r2SCAN+rVV10 predicts that Bi5Sr8Se (I-4, No. 82) has a ρλ product along the least favorable axis of 62.9 ×10⁻¹⁶ Ω m².

r²SCAN gives CuAs (P6_3/mmc, No. 194) a ρλ product along the least favorable axis of 8.49 ×10⁻¹⁶ Ω m².

r²SCAN gives AlAuY2 (P4/mmm, No. 123) a ρλ product along the least favorable axis of 14.2 ×10⁻¹⁶ Ω m².

r²SCAN gives orthorhombic OsB2 (Pmmn) a ρλ product along the least favorable axis of 18.4 ×10⁻¹⁶ Ω m².

r²SCAN predicts that Tc2Ca6N6H (R-3, No. 148) has a ρλ product along the least favorable axis of 59.8 ×10⁻¹⁶ Ω m² and a spin polarization of the current of 32 %.

r²SCAN predicts that Al2VTi3 (Cmmm, No. 65) has a ρλ product along the least favorable axis of 38.6 ×10⁻¹⁶ Ω m² and a spin polarization of the current of -29 %.

r²SCAN gives BiGa5 (Cmmm, No. 65) a ρλ product along the least favorable axis of 9.11 ×10⁻¹⁶ Ω m².

r²SCAN predicts that InPt4Zr (Cmcm, No. 63) has a ρλ product along the least favorable axis of 39.2 ×10⁻¹⁶ Ω m².

r2SCAN+rVV10 gives Ge5SbTe4 (I4/mmm) a ρλ product along the least favorable axis of 36.3 ×10⁻¹⁶ Ω m².

r²SCAN gives Co5Mn2SiB2 (P4/mbm, No. 127) a ρλ product along the least favorable axis of 28.3 ×10⁻¹⁶ Ω m² and a spin polarization of the current of 51 %.

r²SCAN predicts that Sc2Y3S7 (C2/m, No. 12) has a ρλ product along the least favorable axis of 463 ×10⁻¹⁶ Ω m².

r²SCAN gives Ir6W5V (Immm, No. 71) a ρλ product along the least favorable axis of 10.4 ×10⁻¹⁶ Ω m².

r²SCAN gives Pt5NiMg4 (P4/mmm, No. 123) a ρλ product along the least favorable axis of 17.3 ×10⁻¹⁶ Ω m² and a spin polarization of the current of 45 %.

r²SCAN gives AgNi3Y4 (Pmm2, No. 25) a ρλ product along the least favorable axis of 34.2 ×10⁻¹⁶ Ω m².

r²SCAN gives hcp Eu (P63/mmc) a ρλ product along the least favorable axis of 46.2 ×10⁻¹⁶ Ω m².

r²SCAN gives Fe3Al2Si (P-3m1) a ρλ product along the least favorable axis of 16.0 ×10⁻¹⁶ Ω m².